Computed values

## MgCoAl [Imma, no. 74]
DFT (PBEsol) results
density: 4.22 g/cm³
states at Fermi level: 0.76 per eV per atom

## CoNi [R$\bar{3}$m, no. 166]
r2SCAN meta-GGA results
density: 9.22 g/cm³
energy above competing phases: 40 meV/atom
cohesive energy: 4.67 eV/atom
states at Fermi level: 1.00 per eV per atom

## HgGaSbTe [R3m, no. 160]
r2SCAN+rVV10 results
density: 6.88 g/cm³
cohesive energy: 2.45 eV/atom

## PbNb$_2$O$_6$ [P$\bar{3}$, no. 147]
r2SCAN meta-GGA results
density: 6.21 g/cm³
energy above competing phases: 20 meV/atom
cohesive energy: 6.20 eV/atom
experiment: PbNb2O6 (phase not stated): density 6.6 g/cm³ (298 K)